Formula; Symmetry; System; Functional; Remark; Result; lab value
Pt2Mg4YSr; Amm2; +2% uniaxial strain along [100]; HSE; -; density of states N(E) averaged over approximately EF ± 0.2 eV 0.440 states/eV per atom; -
NpU2Cs3S9; P-3m1; -; r2SCAN+rVV10; -; "Np spin moment magnitude (with SOC) 2.72 Bohr magnetons; total spin moment (SOC included) 0.92 μB per formula unit"; -
ZnNi7Fe16O32; P1; -; r2SCAN+U; -; formation energy per atom -1.6 eV per atom; -
C13H14N2O3S; P-1; -; r2SCAN+rVV10; -; "E_hull 196 meV atom⁻¹; cohesion energy 4.89 eV per atom; ρ_calc 1.50 g/cm³"; -
V2AlSr3O9; P-3m1; -; r2SCAN+U; -; DOS(EF) 0.20 per eV per atom; -
Bi2SnCu; I-42d; -; GGA-PBEsol; -; density of states N(E) averaged over approximately EF ± 0.2 eV 0.509 states/eV per atom; -
Sr6N3I2Br; P-3m1; -; r²SCAN; -; formation energy per atom -1.4 eV per atom; -
CdAuEu; Pnma; -; r²SCAN; -; "electric field gradient Vzz at Eu 6.24 ×10²¹ V/m²; EFG asymmetry parameter η at the Eu site 0.39; magnitude of CQ(Eu) 136 MHz; highest NQR transition frequency for Eu 39.7 MHz; electric field gradient Vzz at Cd -5.56 ×10²¹ V/m²; EFG asymmetry parameter η at the Cd site 0.07"; -
CuTi3B4; Pmmm; -; PET-OMAD-S (machine-learned potential); without LO-TO splitting; highest Γ-point phonon frequency 856 cm^-1; -
OsNi2Na3O6; C2/m; -; r2SCAN+U; -; "electron DOS mass mde 2.5 m₀; effective density of states for electrons at T = 300 K 1e+20 cm⁻³; energy separation to the next conduction band of the same spin 0.53 eV; hole effective mass mp* 6.4 m₀; hole DOS effective mass 11 m₀; effective density of states at the valence band edge at 300 K 9.2e+20 cm⁻³"; -
NaK3H4; Cmmm; -; r²SCAN; -; "effective electron mass in the a direction 0.45 m₀; conduction-band effective mass along b 0.53 m₀; me* along c 0.65 m₀"; -
Ru5CrV6; Immm; -; r²SCAN; -; "magnetisation μ0M 0.23 T; spin polarization P at the Fermi energy 67 %"; -
Co2VGa; Fm-3m; -; r²SCAN; -; "pressure coefficient of the highest-frequency mode 2.2 cm-1/GPa; mode gamma of the highest-energy phonon 1.85; lowest mode Grüneisen parameter γi, excluding modes below 50 cm-1 1.8; bulk modulus of elasticity 211 GPa"; -
AuAgBeSiS4; I-4; -; HSE; doubtful: it includes the strain energy of another functional's geometry; energy relative to the composition-weighted average of BeAg2SiS4 and BeAu2SiS4 in their I-4 forms -2.449 meV atom⁻¹; -
NbC; P63/mmc; -; HISS; -; "transverse sound velocity vt of the polycrystalline aggregate 4.680 km/s; θD from the mean sound velocity 700.0 K"; NbC (Fm-3m): Debye temperature = 761 K (calorimetric, per gram-atom basis, average or preferred value, low-temperature heat capacity)
PdZnP2O7; Imma; -; HSE; -; "calculated direct band gap 2.15 eV; calculated Eg (with SOC) 2.07 eV"; -
VAlO3; P21/m; -; r2SCAN+U; -; "E_hull 94 meV atom⁻¹; ρ_calc 3.87 g/cm³"; -
CuNa2H3; Cmce; interstitial hydrogen (H_i), in equilibrium with the phases into which the crystal would decompose; r2SCAN with HSE06 band edges; -; E_form (EF at midgap) 1.43 eV; -
ZnCaBaS3; Cmcm; -; r²SCAN; -; static εr 12; -
RuTi2B2; P4/mbm; -; vdW-DF-cx; doubtful: it includes the strain energy of another functional's geometry; formation energy per atom -1.0 eV per atom; -
ZnY4S3; Pm-3m; spin-orbit: if heavy; phonons alone in r2SCAN, at 300 K; -; "intrinsic (phonon-limited) resistivity ρ at 300 K 51.98 micro-ohm cm; r2SCAN electron mean free path at 300 K, including any spin-orbit correction 6.0 nm"; -
VP5O15; P21/m; -; r2SCAN+rVV10; -; "Fermi-level DOS projected onto V 3d orbitals (per eV per V atom) 1.04; Fermi-level DOS projected onto P 3p orbitals (per eV per P atom) 0.018; Fermi-level DOS projected onto O 2p orbitals (per eV per O atom) 0.32"; -
GaP/Si(001) heterojunction with Zn replacing an interfacial Si atom; -; 1.69×10¹⁴ per cm²; HSE; -; segregation energy from bulk Si -0.94 eV; -
ZnTiZrHf; P4mm; -; r²SCAN; -; "number of electrons in occupied 3d states per Zn atom 9.9; barycentre of the filled part of the Zn 3d band referenced to the Fermi energy -7.30 eV"; -